Computed values

Crystal, Space group, Method, Result
Be₂Cd₂Te₅Zn, R3m, PET-OMat-S+D3(BJ) (machine-learned potential), "unit-cell volume (hexagonal axes, Z = 3) 838.2 Å³"
YSc2AlN4, I4/mmm, PET-OMAD-S+D3(BJ) (machine-learned potential), unit-cell volume 178.1 Å³; number of formula units Z 2; volume per atom 11.13 Å³
NbS₅Ta, P2/m, LDA, unit-cell volume (14 atoms) 327.3 Å³; volume per atom 23.38 Å³
Ba₂O₆SnTi, P4/mmm, rigid-ion Morse (force field), unit-cell volume (Z = 1) 134.1 Å³; volume per atom 13.41 Å³